According to r2SCAN, a (10-10) slab of hexagonal ScAuIn (P6_3/mmc) (t_film = 8.3 Å) has a surface energy of 1.3 J/m2.
According to r2SCAN+rVV10, a (110) slab of tetragonal BaGaAlSe4 (P4/nbm) (top layer a half-occupied layer of Ba, then Se) has a surface energy of 0.5 J/m2.
At the HSE06 level, a (110) slab of tetragonal Pb4SnSSe4 (I4/m) (t_film = 13.5 Å) shows a surface energy of 0.2 J/m2.
At the r2SCAN level, a (21-30) slab of hexagonal Ba2Sr3Rh9P7 (P-6) shows a surface energy of 0.9 J/m2.
According to r2SCAN, a (010) slab of orthorhombic Ca2PdPtSn4 (Amm2) (top layer Ca2PdPtSn4, then Ca2PdPtSn4) has a surface energy of 0.9 J/m2.
At the r2SCAN level, a (210) slab of inverse Heusler Fe2CoGa shows a surface energy of 2.1 J/m2.
At the r2SCAN level, a (10-12) slab of trigonal MgBe2N2 (P-3m1) (top layer a half-occupied layer of Mg, then Be) shows a surface energy of 1.9 J/m2.
At the r2SCAN level, a (10-10) slab of hexagonal BaPdO3 (P6_3mc) (t_film = 19.6 Å) shows a surface energy of 0.6 J/m2.
According to PBEsol, the (110) surface of alpha-PbO2-type GeO2 (Pbcn) has a surface energy of 1.3 J/m2.
At the PBEsol level, the (101) surface of RhIn2 (I4/mcm) (10.7 Å film) shows a surface energy of 1.0 J/m2.
At the r2SCAN+rVV10 level, a (111) slab of monoclinic Fe7Ge (C2/m) shows a surface energy of 2.7 J/m2.
According to r2SCAN, the (001) surface of Ba3In2O5Cl2 (I4/mmm) (ending in Cl over Ba) has a surface energy of 0.1 J/m2.
According to PBEsol, a (121) slab of orthorhombic Cr4AlB4 (Immm) (spin polarization neglected) has a surface energy of 3.2 J/m2.
According to r2SCAN+rVV10, a (0001) slab of hexagonal Li2CuP (P6_3/mmc) has a surface energy of 0.6 J/m2.
At the r2SCAN+rVV10 level, a (0001) slab of hexagonal Cu6InGe (P-6m2) shows a surface energy of 1.4 J/m2.
According to r2SCAN, a (001) slab of FeB-type LaSi (top layer LaSi, then LaSi) has a surface energy of 0.9 J/m2.